Simulation summary

crystal, space group, system, theory, remark, result
TaInMg2O6, R3, -, DFT-r2SCAN, -, refractive indices for light polarised (across c) 1.999; refractive indices for light polarised (along c) 1.975
CdCl2-type cobalt(II) chloride, -, T = 300 K, r²SCAN+U+rVV10, -, cubic forces at classical thermal displacements percent of harmonic 20; four phonon percent of heat carrying phonons scattering 7; tunnelling percent of conductivity 2
NbS2, P-6m2, "sheet, 4 layers", DFT (LDA), doubtful, cleavage energy 0.35 J/m²
Cd2Au2YMg, P-3m1, (0001) in-plane biaxial strain of +1%, DFT-HSE06, -, "density of states within about 0.2 eV of the Fermi level 0.400 states/eV per atom; energy relative to the unstrained cell 2.570 meV/atom; mean in-plane stress, positive in tension 1.922 GPa"
Ti2TaScP2, I4mm, -, r²SCAN-L, -, volume 15.6 Å³ per atom
Au2PdRhBa6, R3, -, DFT-r2SCAN, -, energy of formation -0.48 eV per atom
frohbergite (iron ditelluride), -, -, DFT-HSE06, -, calculated least direct gap 1.47 eV
Rh2CrAl, P4/mmm, -, DFT-r2SCAN, -, plasma frequency 3.19 eV; rms Fermi velocity 3.28 ×10⁵ m/s; resistivity times mean free path 16.4 ×10⁻¹⁶ Ω m²; lowest plasma frequency 3.08 eV; highest plasma frequency 3.42 eV; resistivity times mean free path along best axis 14.9 ×10⁻¹⁶ Ω m²